formula & space group & system & theory & remark & result & measured \\
\hline
lanthanum monoxide & Fddd & - & r2SCAN+rVV10 & - & RMS atomic displacement (La, a axis, 298 K) 0.091 Å; rms vibrational amplitude of La in the b direction at 298 K 0.088 Å; 298 K rms displacement ⟨u_c²⟩^(1/2) of lanthanum atoms 0.088 Å; RMS atomic displacement (O, a axis, 298 K) 0.097 Å; rms vibrational amplitude of O in the b direction at 298 K 0.105 Å; 298 K rms displacement ⟨u_c²⟩^(1/2) of oxygen atoms 0.097 Å & - \\
HfTi3O8 & P422 & on the lattice of HfZr3O8 & HSE06+BSE & - & ground-state direct-exciton binding energy 0.415 eV; lowest optically allowed excitonic transition energy 2.896 eV; R at 589 nm 20.73 %; index of refraction at 589 nm 2.672 & - \\
PuRuAsH$_{2}$ & Cmcm & - & DFT-HSE06 & - & theoretical energy band gap 0.00 eV & - \\
La$_{2}$ScInO$_{6}$ & P2$_{1}$/c & at 9 GPa & DFT-HSE06 & - & average volume per atom 13.0 Å3/atom & - \\
orthorhombic lithium superoxide & - & - & DFT-HSE06 & - & electronic part of the relative permittivity (ε$_{el}$) 2.74; optical refractive index 1.66; optical anisotropy Δn 0.134; sub-bandgap reflectance 0.061; optical polarizability 2.35 Å³ per formula unit & - \\
LaAgAl3 & I4mm & - & DFT-r2SCAN & - & bandwidth of hyperbolic dispersion 0.00 eV; avg. Im ε$_{inter}$ for λ from 800 to 2500 nm 37 & - \\
amorphous Y93Hf7 oxide & - & - & r2SCAN+rVV10 & a learned potential made the glass & clamped-ion relative permittivity 3.98; static dielectric constant κ 21.1 & - \\
BaMg$_{3}$Se$_{4}$ & Pm$\bar{3}$m & - & DFT-r2SCAN & - & reciprocal of the direction-averaged inverse hole effective mass 0.394 m0 & - \\
Zn$_{2}$VIO$_{7}$ & Pc & - & DFT-r2SCAN & signs depend on the cell's orientation & piezoelectric stress coefficient e$_{11}$ 0.30 C/m²; piezoelectric stress coefficient e$_{12}$ -0.05 C/m²; piezoelectric stress coefficient e$_{13}$ -0.36 C/m²; piezoelectric stress coefficient e$_{15}$ -0.53 C/m²; piezoelectric stress coefficient e$_{24}$ -0.43 C/m²; piezoelectric stress coefficient e$_{26}$ 0.18 C/m² & - \\
monoclinic Y$_{2}$GeO$_{5}$(10$\bar{1}$)/orthorhombic Ba$_{2}$ZnAs$_{2}$(010) junction & - & - & r2SCAN+rVV10 & - & ideal work of separation 1.08 J/m²; shortest distance across the interface 2.61 Å; dipole-induced potential shift at the interface 1.08 eV & - \\
Tl$_{2}$AgCuCl$_{6}$ & I4/mmm & - & r2SCAN+U+rVV10 & - & magnitude of C$_{Q}$(Cu) 41.8 MHz; highest nuclear quadrupole resonance frequency of copper 21.0 MHz & - \\
Hg4SSe3 & Pm & - & Stillinger-Weber (force field) & - & Debye temperature derived from elastic moduli 174.1 K & - \\
Hf$_{6}$AgAs$_{2}$ & P$\bar{6}$2m & - & DFT-r2SCAN & - & As 4p orbital occupancy per atom 3.7; DOS-weighted average of E − E$_{F}$ over occupied As 4p states -4.20 eV & - \\
Y$_{3}$Al & Immm & - & DFT-r2SCAN & - & bare conduction-electron plasma energy E$_{p}$ 3.03 eV; minimum principal-axis bare plasma energy ħω_p,min 2.62 eV; first (lowest) plasmon energy 12.74 eV; solar absorptance α$_{s}$ (opaque) 44 %; visible light transmittance of a 10 nm film 24 %; bandwidth of hyperbolic dispersion 0.00 eV & - \\
Zn2TeS & Cm & electrons & r2SCAN with spin–orbit coupling & - & 600 K Seebeck coefficient when doped to 1e+18 carriers per cubic centimeter -350 μV K⁻¹; 600 K Seebeck coefficient when doped to 1e+19 carriers per cubic centimeter -168 μV K⁻¹; 600 K Seebeck coefficient when doped to 1e+20 carriers per cubic centimeter -62 μV K⁻¹ & - \\
SrCa$_{5}$Zn$_{4}$ & P4/mmm & - & DFT-r2SCAN & - & minimum Ca–Zn interatomic distance 3.15 Å; Sr–Sr nearest-neighbor distance 3.71 Å & - \\
L10 iron palladium & P4/mmm & (100) surface, outermost layer a half-occupied layer of Fe, subsurface Pd & DFT-r2SCAN & - & sphere-integrated magnetisation of the outermost iron atoms 3.25 μ_B; sphere-integrated magnetisation of the outermost palladium atoms 0.37 μ_B & - \\
PaGeSe & I4/mmm & - & DFT-r2SCAN & - & Ge–Ge nearest-neighbor distance 2.82 Å; minimum Pa–Se interatomic distance 2.96 Å & - \\
AuSn5Se4 & I4/mmm & - & r2SCAN+rVV10 & - & minimum Au–Sn interatomic distance 2.80 Å; minimum Sn–Se interatomic distance 2.90 Å & - \\
La$_{4}$MgMo$_{2}$O$_{12}$ & P$\bar{1}$ & - & r2SCAN+U & - & avg. Bader vol. (La) 18.0 Å3; avg. Bader vol. (Mg) 4.7 Å3; avg. Bader vol. (Mo) 9.1 Å3; avg. Bader vol. (O) 13.7 Å3 & - \\
Mn$_{2}$FeNiN & P4/mmm & - & DFT-r2SCAN & - & avg. Bader vol. (Mn) 11.0 Å3; avg. Bader vol. (Fe) 11.3 Å3; avg. Bader vol. (Ni) 15.6 Å3; avg. Bader vol. (N) 9.0 Å3 & - \\
CsBSe$_{2}$ & C2/c & - & r2SCAN+rVV10 & - & effective mass of electrons 0.71 m0 & - \\
C9H10O4 & P-1 & - & r2SCAN with spin–orbit coupling & - & r2SCAN gap with SOC 3.39 eV & - \\
zinc-blende cadmium(II) selenide & - & - & r2SCAN+D3(BJ) & - & theoretical minimum direct energy gap 1.060 eV & band gap 1.7 eV (sphalerite, 300 K, direct) \\